DFT results

compound; space group; theory; result
Ca3Cu7Al2; R-3m; r2SCAN meta-GGA; "elastic constant C11 115 GPa; elastic constant C12 63.2 GPa; elastic constant C13 54.6 GPa; elastic constant C33 151 GPa; elastic constant C44 32.9 GPa; elastic constant C14 8.2 GPa"
PtIrS4; C2/m; r2SCAN+rVV10; "elastic constant C44 70.3 GPa; elastic constant C55 56.5 GPa; elastic constant C66 31.9 GPa; elastic constant C15 -31.2 GPa; elastic constant C25 -19.2 GPa; elastic constant C35 -45.1 GPa"